First-principles data

* Y5Sb4As (space group No. 139): r2SCAN+rVV10 band centre from the Fermi level (filled shells, As 4s) -10.44 eV, electrons per atom (filled shells, As 4p) 4.0, band centre from the Fermi level (filled shells, As 4p) -2.35 eV
* MgZnPbSnS4 (space group No. 10), -1.2% strain applied along the [010] axis: r2SCAN lowest optical phonon at the zone centre (negative if imaginary) -54.99 cm⁻¹
* Mn2Al5(11-20) (space group No. 194): r2SCAN surface energy 1.5 J/m2
* rutile tin dioxide (space group No. 136), (100)-plane biaxial strain: +0.75%: r2SCAN lattice constant c 3.232 Å, density 6.832 g/cm³, mean distance to the nearest neighbour 2.062 Å, shortest distance from O to its first shell of neighbours 2.062 Å, longest distance from O to its first shell of neighbours 2.077 Å, strain normal to the (100) plane -0.953 %; vs lab value: unstrained SnO2 (cassiterite, P42/mnm): density = 6.99 g/cm³ (pure material); unstrained SnO2 (rutile, P42/mnm): a = 4.737, c = 3.186 Å (low temperature)
* Fe5Co4 (space group I4/mmm): r2SCAN magnetisation 2.44 T, spin polarisation at Fermi level -40 %
* Sc2Mg3Co2 (space group No. 65): r2SCAN mean spins with what they induce (Co) 0.79 μB
* LaAl3Te6 (space group I422): r2SCAN+rVV10 net magnetic moment 0.0 μB/atom
* Sr3As4 (space group No. 43), Sn on the As site, 16b site (0.09, 0.5, 0.0), under growth conditions most favorable to the defect: r2SCAN+rVV10 with HSE06 band edges formation energy with Fermi level in mid gap 1.31 eV